La₃Zn₄Si₄ (Immm) / DFT (r2SCAN) / CIELAB lightness L*: 76 / CIELAB red-green coordinate a*: 0.00 / b*: -1 / colour coordinate C* (CIELAB): 1
Hf₃TiAs₄ (P3m1) / DFT (r2SCAN) / CIELAB lightness L*: 74 / CIELAB red-green coordinate a*: 2 / b*: 8 / colour coordinate C* (CIELAB): 9
AuSi₂As₄ (I4̄2m) / DFT (r2SCAN) / CIELAB lightness L*: 72 / CIELAB red-green coordinate a*: -2 / b*: 6 / colour coordinate C* (CIELAB): 7
Y6N3SeS2 (C2/m) / DFT (r2SCAN) / CIELAB lightness L*: 56 / CIELAB red-green coordinate a*: 24 / b*: 27 / colour coordinate C* (CIELAB): 36
BaPt₆Ga₁₂ (R3̄m) / DFT (r2SCAN) / CIELAB lightness L*: 80 / CIELAB red-green coordinate a*: 1 / b*: -1 / colour coordinate C* (CIELAB): 1
PdAgAuAl (P4mm) / DFT (r2SCAN) / CIELAB lightness L*: 87 / CIELAB red-green coordinate a*: 3 / b*: 13 / colour coordinate C* (CIELAB): 13
YAsSe (P4/nmm) / DFT (r2SCAN) / CIELAB lightness L*: 70 / CIELAB red-green coordinate a*: 11 / b*: 25 / colour coordinate C* (CIELAB): 28
Hf₂CTe (R3m) / DFT (r2SCAN) / CIELAB lightness L*: 70 / CIELAB red-green coordinate a*: 2 / b*: 4 / colour coordinate C* (CIELAB): 5
La₂Pt₄InSb₃ (P4̄m2) / DFT (r2SCAN) / CIELAB lightness L*: 75 / CIELAB red-green coordinate a*: -3 / b*: 6 / colour coordinate C* (CIELAB): 7
Ti4NiRh (P4/mmm) / DFT (r2SCAN) / CIELAB lightness L*: 82 / CIELAB red-green coordinate a*: -3 / b*: 8 / colour coordinate C* (CIELAB): 8
MgIrBi (F4̄3m) / DFT (r2SCAN) / CIELAB lightness L*: 77 / CIELAB red-green coordinate a*: -1 / b*: 6 / colour coordinate C* (CIELAB): 6
ZrTaP (Pnma) / DFT (r2SCAN) / CIELAB lightness L*: 79 / CIELAB red-green coordinate a*: -1 / b*: 3 / colour coordinate C* (CIELAB): 3
Co₂Ir (P6/mmm) / DFT (r2SCAN) / CIELAB lightness L*: 84 / CIELAB red-green coordinate a*: -1 / b*: 0.00 / colour coordinate C* (CIELAB): 1
Cu₂AgZn₂Ga₂ (C2/m) / DFT (r2SCAN) / CIELAB lightness L*: 88 / CIELAB red-green coordinate a*: 1 / b*: 1 / colour coordinate C* (CIELAB): 2
Hf₂GaAs₃ (P4̄m2) / DFT (r2SCAN) / CIELAB lightness L*: 70 / CIELAB red-green coordinate a*: 2 / b*: -5 / colour coordinate C* (CIELAB): 6
SrCoGa₆ (P4/mmm) / DFT (r2SCAN) / CIELAB lightness L*: 78 / CIELAB red-green coordinate a*: 0.00 / b*: -2 / colour coordinate C* (CIELAB): 2